Computed values

Formula; Symmetry; Functional; Result
NaCdBi; F-43m; PBEsol; "mean linear thermal expansion coefficient at room temperature (full QHA, PBEsol) 25.8 ppm/°C; PBEsol percentage of the other modes' thermal expansion cancelled at room temperature by phonons that stiffen on expansion 0.0 %; PBEsol adiabatic pressure derivative of temperature (∂T/∂p)_S at room temperature 14.1 K/GPa"
tetragonal Dy2Tl5In intermetallic; P4/mmm; PBEsol; "mean linear thermal expansion coefficient at room temperature (full QHA, PBEsol) 23.1 ppm/°C; PBEsol percentage of the other modes' thermal expansion cancelled at room temperature by phonons that stiffen on expansion 0.0 %; mean linear CTE mismatch vs 21 × 10⁻⁶/K at room temperature (PBEsol) 1.0 ppm/°C"
cubic dysprosium monoantimonide (DySb); Fm-3m; PBEsol; mean linear thermal expansion coefficient at room temperature (full QHA, PBEsol) 10.6 ppm/°C
orthorhombic KBaOs4P4 (potassium barium osmium phosphide); Cmmm; PBEsol, fully quasi-harmonic; mean linear thermal expansion coefficient at room temperature (full QHA, PBEsol) 11.0 ppm/°C
Fe4ZnB4; P-4m2; PBEsol; "mean linear thermal expansion coefficient at room temperature (full QHA, PBEsol) 9.4 ppm/°C; proportion of the positive thermal expansion contribution cancelled by negative-Grüneisen phonons at room temperature in PBEsol 0.0 %"
trigonal LiTb2CdPb2 intermetallic; P3m1; PBEsol; "mean linear thermal expansion coefficient at room temperature (full QHA, PBEsol) 17.3 ppm/°C; proportion of the positive thermal expansion contribution cancelled by negative-Grüneisen phonons at room temperature in PBEsol 0.0 %"
tetragonal YbAg2Si2 (ytterbium silver silicide); I4/mmm; PBEsol; "mean linear thermal expansion coefficient at room temperature (full QHA, PBEsol) 15.3 ppm/°C; PBEsol percentage of the other modes' thermal expansion cancelled at room temperature by phonons that stiffen on expansion 0.0 %"
cubic GaAl3 intermetallic; Pm-3m; PBEsol, fully quasi-harmonic; mean linear thermal expansion coefficient at room temperature (full QHA, PBEsol) 28.8 ppm/°C